DFT results

Calculations on tetragonal PtRu2V [P4/mmm] with r2SCAN yield a V-site V_zz of -0.55 ×10²¹ V/m², a V-site field-gradient asymmetry parameter of 0.00, a magnitude of e²qQ/h at the V site of 0.691 MHz, a frequency of the uppermost V NQR line of 0.148 MHz and a Ru-site field-gradient asymmetry parameter of 0.94.
Calculations on RbBa2SbO5 [Immm] with r2SCAN yield a Rb-site V_zz of 9.87 ×10²¹ V/m², a Rb-site field-gradient asymmetry parameter of 0.26, a magnitude of e²qQ/h at the Rb site of 31.9 MHz, a frequency of the uppermost Rb NQR line of 16.1 MHz, a Ba-site V_zz of 10.1 ×10²¹ V/m² and a Ba-site field-gradient asymmetry parameter of 0.88.
With r2SCAN, we obtain for orthorhombic Ir3Rh2W3 [Immm] a Rh-site V_zz of 1.11 ×10²¹ V/m² and a Rh-site field-gradient asymmetry parameter of 0.70.
With r2SCAN, we obtain for tetragonal Au4CuGa3Sr2 [P-4m2] a Sr-site V_zz of -0.82 ×10²¹ V/m², a Sr-site field-gradient asymmetry parameter of 0.47, a magnitude of e²qQ/h at the Sr site of 6.04 MHz, a frequency of the uppermost Sr NQR line of 0.989 MHz, a Cu-site V_zz of 2.19 ×10²¹ V/m² and a Cu-site field-gradient asymmetry parameter of 0.00.
With r2SCAN+U, we obtain for trigonal NpO6RhY [P-31c] an Y-site V_zz of -4.62 ×10²¹ V/m², an Y-site field-gradient asymmetry parameter of 0.00, a Rh-site V_zz of -3.84 ×10²¹ V/m², a Rh-site field-gradient asymmetry parameter of 0.00, an O-site V_zz of 7.19 ×10²¹ V/m² and an O-site field-gradient asymmetry parameter of 0.71.
With r2SCAN, we obtain for tetragonal Ga2Pd5Zr [I4/mmm] a Zr-site V_zz of -1.14 ×10²¹ V/m², a Zr-site field-gradient asymmetry parameter of 0.00, a magnitude of e²qQ/h at the Zr site of 4.84 MHz, a frequency of the uppermost Zr NQR line of 1.45 MHz, a Ga-site V_zz of -3.36 ×10²¹ V/m² and a Ga-site field-gradient asymmetry parameter of 0.00.
Calculations on triclinic Cr4F11O [P1] with r2SCAN+U yield an O-site V_zz of -11.4 ×10²¹ V/m², an O-site field-gradient asymmetry parameter of 0.95, a magnitude of e²qQ/h at the O site of 7.03 MHz and a frequency of the uppermost O NQR line of 1.88 MHz.
With r2SCAN+rVV10, we obtain for monoclinic C3H12BN (borane trimethylamine complex) [P21/c] a B-site V_zz of 1.52 ×10²¹ V/m², a B-site field-gradient asymmetry parameter of 0.22, a magnitude of e²qQ/h at the B site of 1.49 MHz, a frequency of the uppermost B NQR line of 0.751 MHz, a N-site V_zz of -3.54 ×10²¹ V/m² and a N-site field-gradient asymmetry parameter of 0.59.
Calculations on trigonal AlF6MnNa [P-31c] with r2SCAN+U yield a F-site V_zz of 8.50 ×10²¹ V/m² and a F-site field-gradient asymmetry parameter of 0.43.
Calculations on monoclinic CrKRbS3 [C2/c] with r2SCAN+rVV10 yield a Rb-site V_zz of -3.04 ×10²¹ V/m², a Rb-site field-gradient asymmetry parameter of 0.09, a magnitude of e²qQ/h at the Rb site of 9.82 MHz, a frequency of the uppermost Rb NQR line of 4.92 MHz, a K-site V_zz of 1.54 ×10²¹ V/m² and a K-site field-gradient asymmetry parameter of 0.54.
With r2SCAN, we obtain for cubic Al20ErV2 [Fd-3m] an Er-site V_zz of 0.00 ×10²¹ V/m², a V-site V_zz of -2.44 ×10²¹ V/m², a V-site field-gradient asymmetry parameter of 0.00, a magnitude of e²qQ/h at the V site of 3.06 MHz and a frequency of the uppermost V NQR line of 0.656 MHz.
With r2SCAN, we obtain for orthorhombic RbMoO3(IO3) (rubidium molybdenyl iodate) [Pna21] a Rb-site V_zz of 2.33 ×10²¹ V/m², a Rb-site field-gradient asymmetry parameter of 0.75, a magnitude of e²qQ/h at the Rb site of 7.51 MHz, a frequency of the uppermost Rb NQR line of 4.09 MHz, a Mo-site V_zz of 7.95 ×10²¹ V/m² and a Mo-site field-gradient asymmetry parameter of 0.36.
With r2SCAN, we obtain for monoclinic IrO12Rb2Te3 [C2/m] a Rb-site V_zz of 0.82 ×10²¹ V/m², a Rb-site field-gradient asymmetry parameter of 0.36, a magnitude of e²qQ/h at the Rb site of 2.63 MHz and a frequency of the uppermost Rb NQR line of 1.35 MHz.
Calculations on LiTlZn2Br6 [C2/c] with r2SCAN+rVV10 yield a Zn-site V_zz of 1.86 ×10²¹ V/m², a Zn-site field-gradient asymmetry parameter of 0.99, a magnitude of e²qQ/h at the Zn site of 5.48 MHz and a frequency of the uppermost Zn NQR line of 1.45 MHz.
With r2SCAN+rVV10, we obtain for Y2MgSe4 [Fd-3m] an Y-site V_zz of 0.84 ×10²¹ V/m², an Y-site field-gradient asymmetry parameter of 0.00, a Mg-site V_zz of 0.00 ×10²¹ V/m², a Se-site V_zz of 6.76 ×10²¹ V/m² and a Se-site field-gradient asymmetry parameter of 0.00.
With r2SCAN, we obtain for orthorhombic Co4Hf3Sc [Pmmm] a Sc-site V_zz of -0.69 ×10²¹ V/m², a Sc-site field-gradient asymmetry parameter of 0.88, a magnitude of e²qQ/h at the Sc site of 3.66 MHz and a frequency of the uppermost Sc NQR line of 0.719 MHz.